Within r2SCAN, a ThIrCu(2 1 0) slab (Pnma, orthorhombic) is found to have a surface energy per unit area of 1.25 J/m².
Within HSE06, a Ba₃Mn₂IrO₉(101̄4) slab (R3̄m, rhombohedral) (top layer Mn₂O₂, then 2 O, from the bulk band edges) is found to have an E_vac − E_CBM of 4.13 eV.
EuNi₉In₂ (P4/mbm, tetragonal) was studied in r2SCAN, where its number of 5d electrons per europium atom in filled states equals 2.3, its E_F-referenced center of mass of the occupied Eu 5d partial DOS equals -2.98 eV, its number of 4f electrons per europium atom in filled states equals 6.7, its E_F-referenced center of mass of the occupied Eu 4f partial DOS equals -0.33 eV, its number of 3d electrons per nickel atom in filled states equals 8.8 and its E_F-referenced center of mass of the occupied Ni 3d partial DOS equals -2.03 eV.
WNi₄Cu (C2/m, monoclinic) was studied in r2SCAN, where its W local moment equals 0.04 μB.
Within r2SCAN+rVV10, tungsten dichloride dioxide (WO₂Cl₂) (Pmc2₁, orthorhombic) (remark: elastically unstable) is found to have a single-crystal elastic constant C44 of 26.4 GPa, a single-crystal elastic constant C55 of -2.1 GPa and a single-crystal elastic constant C66 of -2.1 GPa.
Within r2SCAN, CaZn2Si2O7·H2O (Aea2) is found to have a single-crystal elastic constant C11 of 149 GPa, a single-crystal elastic constant C12 of 63.8 GPa, a single-crystal elastic constant C13 of 76.1 GPa, a single-crystal elastic constant C22 of 159 GPa, a single-crystal elastic constant C23 of 81.6 GPa and a single-crystal elastic constant C33 of 170 GPa.
Ir₂NiGa (P4/mmm, tetragonal) was studied in r2SCAN, where its bulk modulus B_0 equals 263 GPa.
Within r2SCAN, MgSi(BO₃)₂ (R3̄, rhombohedral) is found to have an average electron effective mass of 1.30 m_e.
Within PBEsol, LaPtZn₂ (R3m, rhombohedral) (remark: without LO-TO splitting) is found to have a highest Γ-point phonon frequency of 208 1/cm.
Within r2SCAN+U, Y2NiRhO6 (P21/c) is found to have a mean onsite force constant of the yttrium atoms of 190 N/m, a mean onsite force constant of the nickel atoms of 209 N/m, a mean onsite force constant of the rhodium atoms of 529 N/m and a mean onsite force constant of the oxygen atoms of 183 N/m.
LaNiRhGa₂ (P4/nmm, tetragonal) was studied in r2SCAN, where its first-neighbor distance r(Ni–Ga) equals 2.41 angstrom, its first-neighbor distance r(Rh–Ga) equals 2.49 angstrom and its first-neighbor distance r(La–Rh) equals 3.21 angstrom.
Within r2SCAN, HfZrCu₂ (P4/mmm, tetragonal) is found to have a colour parameter L* of 75, a CIE 1976 a* coordinate of 0.00, a yellowness (b*) of 6 and a C* (CIELAB color) of 6.
RhNiCd₂ (P4/mmm, tetragonal) was studied in PBEsol, where its lowest Γ-point phonon frequency excluding acoustic modes (imaginary reported as negative) equals 50.83 1/cm.
Cd₂GeI₆ (R3̄m, rhombohedral) was studied in r2SCAN+rVV10, where its elastic shear modulus equals 9 GPa and its modulus of elasticity equals 24 GPa.
Within vdW-DF2, a Zr₃Al₂(1 0 0) slab (P4₂/mnm, tetragonal) (11.4 Å thick film) is found to have a near-Fermi-level density of states (DOS, window half-width ≈ 0.2 eV) of 1.238 states/eV per atom.
Tl₆PuO₁₂ (R3̄, rhombohedral) was studied in r2SCAN, where its mean atomic volume equals 14.4 Å³/atom.
a film of ZrGe₂(010) (Cmcm) on SrTa₂O₆(001) (Pnma) was studied in r2SCAN+rVV10 (remark: this method failed a lab check: work of separation), where its work per unit area to separate the interface into two free surfaces equals 1.61 J/m².
Mn2Br3Cl (C2/m) was studied in r2SCAN+U+rVV10, where its in-plane m_e* equals 1.2 m_e, its electron effective mass m_n* (density of states) equals 5.5 m_e, its conduction-band effective DOS at 300 K equals 3.3e+20 per cm³, its energy separation to the next conduction band of the same spin equals 0.00 eV, its hole mass equals 1.9 m_e and its intralayer hole effective mass equals 1.2 m_e.
Within HSE06 + spin-orbit coupling, Ca₃InP₃ (Pnma, orthorhombic) is found to have an undoped electrical conductivity over relaxation time at 900 K of 0.00020 ×10¹⁸ per Ω m s.
Interstitial H in PbSnTe2 (P4/mmm) was studied in a hydrogen-like model (on r2SCAN+rVV10's band mass) (remark: a hydrogen-like estimate), where its deepest defect level measured from the nearest band edge equals 0.00 eV and its acceptor energy level E_A measured from the top of the valence band equals 0.00 eV.
Within r2SCAN, CuRuO(AsO₄) (P1̄, triclinic) is found to have a Pugh ratio (K/G) of 2.43, a longitudinal elastic wave velocity (v_l) of 5.96 km s⁻¹, a sound velocity v_T (shear mode) of 3.07 km s⁻¹, an average speed of sound of 3.44 km s⁻¹, a characteristic Debye temperature Θ of 458 K and a κ_min of 1.3 W m-1 K-1.
Within r2SCAN, BaSmCuS₃ (Cmcm, orthorhombic) is found to have a mean atomic volume of 23.9 Å³/atom.
Within r2SCAN+rVV10, 87HfO₂–9.6Ta₂O₅–3.4Al₂O₃ glass (mol%) (remark: a learned potential made the glass; this method failed its lab check; its conductivities tend to be low) is found to have a diffuson thermal conductivity (Allen-Feldman) at 300 K of 0.825 W m-1 K-1 and a thermal diffusivity κ/(ρc) at 300 K of 0.327 mm²/s.
samarium oxymolybdate (Sm₂MoO₆) (C2/c, monoclinic) was studied in r2SCAN, where its electron effective mass m_n* (density of states) equals 11 m_e, its conduction-band effective DOS at 300 K equals 9.7e+20 per cm³, its gap to the next-higher conduction band equals 0.00 eV, its hole mass equals 2.5 m_e, its hole DOS effective mass equals 5.9 m_e and its effective valence band density of states (300 K) equals 3.6e+20 per cm³.
P42/nmc HfO2(100), distorted by relaxation, on P4/mmm TiAl(101) was studied in r2SCAN+rVV10 (remark: an idealized interface; this method failed its lab check), where its inverse areal capacitance of the interface with ions held fixed equals 0.2 m²/F and its interface contribution to EOT (frozen ions) equals 0.1 angstrom.
ScZrP (P6̄2m, hexagonal) was studied in r2SCAN, where its optical absorption per unit volume of a small spherical particle in water between 400 and 700 nm equals 17 μm²/μm³ and its optical absorption per unit volume of a small spherical particle in water between 700 and 1350 nm equals 3.5 μm²/μm³.
Measurements on AlN (P63mc) find a surface ionisation energy of 9.5 eV (air-exposed epitaxial film, unchanged after sputter and anneal, synchrotron ARUPS). Measurements on AlN (phase not stated) find a surface electron affinity of 1.9 eV (clean surface, approximate). The (110) surface of AlN (F-43m) was studied in r2SCAN+rVV10, where its CBM depth below vacuum (semi-local functional) equals 2.50 eV and its surface ionization potential (semilocal DFT) equals 6.40 eV.
Within PET-OMat-S (machine-learned potential), Na₂CdSnSTe₃ (Cm, monoclinic) (fixed Na₂ZnSnSTe₃ cell) (remark: without LO-TO splitting) is found to have a highest Γ-point phonon frequency of 309 1/cm.
Within r2SCAN, a ZrFeCo₄Al₂(1 0 3) slab (I4₁/amd, tetragonal) is found to have a surface energy per unit area of 2.38 J/m².
Within r2SCAN+rVV10 with HSE06 band edges, a film of GeSe(001) (Pnma) on FeS₂(100) (Pa3̄) is found to have a ΔE_v (GeSe relative to FeS₂) of 1.10 eV and a ΔE_c (GeSe relative to FeS₂) of 0.196 eV.
Within HSE06, SrLaAgSe₃ (C2/m, monoclinic) ((010) in-plane biaxial strain of +1.5%) is found to have a computed minimum direct band gap of 1.750 eV, a strain energy of 3.506 meV/atom and a mean in-plane normal stress in the tension-positive convention of 1.234 GPa.
MgAsS₃ (C2/m, monoclinic) (evaluated at temperature T = 600 K) was studied in r2SCAN+rVV10, where its phonon frequency at which cumulative κ_lat reaches 50% of the total equals 51 1/cm and its phonon frequency at which cumulative κ_lat reaches 90% of the total equals 134 1/cm.